{"compound": "ZnInGaSe2S2", "space_group": "No. 1", "system": "p-type transport", "method": "r2SCAN+SOC", "300 K Seebeck coefficient when doped to 1e+18 carriers per cubic centimeter [uV/K]": 556, "300 K Seebeck coefficient when doped to 1e+19 carriers per cubic centimeter [uV/K]": 362, "300 K Seebeck coefficient when doped to 1e+20 carriers per cubic centimeter [uV/K]": 189, "300 K Seebeck coefficient when doped to 1e+21 carriers per cubic centimeter [uV/K]": 73}
{"compound": "aluminum orthoniobate", "space_group": "No. 13", "system": "+1% isotropic strain within the (100) plane", "method": "GW (G0W0@PBEsol)", "calculated direct gap Eg,dir [eV]": 5.021}
{"compound": "La2FeAlO6", "space_group": "No. 123", "method": "DFT-PBEsol", "average DOS within approximately ±0.2 eV of the Fermi level [states/eV per atom]": 0.322, "spin polarisation of the electronic states near the Fermi level [%]": -79.01, "highest spin moment of any atom [μB]": 1.087}
{"compound": "NaFeCoAs2", "space_group": "I-4m2", "method": "DFT-r2SCAN", "atomic volume [Å³/atom]": 18.3}
{"compound": "WPt9Cu2", "space_group": "No. 123", "method": "DFT-r2SCAN", "W-site Vzz [×10²¹ V/m²]": 1.88, "EFG asymmetry (W)": 0.00, "Cu-site Vzz [×10²¹ V/m²]": 0.56, "EFG asymmetry (Cu)": 0.00, "Cu NQCC (absolute value) [MHz]": 2.98, "max. NQR freq. (Cu) [MHz]": 1.49}
{"compound": "K4CuNi3F12", "space_group": "No. 139", "method": "r2SCAN+U", "Cu NQCC (absolute value) [MHz]": 160, "max. NQR freq. (Cu) [MHz]": 79.9}
{"compound": "zircon-type gadolinium orthovanadate", "system": "+0.75% isotropic strain within the (100) plane", "method": "DFT-HSE06", "magnetic moment per atom [Bohr magnetons per atom]": 1.17}
{"compound": "Sr2Cu3ZnAs4", "space_group": "No. 115", "method": "DFT-r2SCAN", "Sr-site Vzz [×10²¹ V/m²]": 1.52, "EFG asymmetry (Sr)": 0.61, "Sr NQCC (absolute value) [MHz]": 11.2, "max. NQR freq. (Sr) [MHz]": 1.81, "Zn-site Vzz [×10²¹ V/m²]": -0.40, "EFG asymmetry (Zn)": 0.00}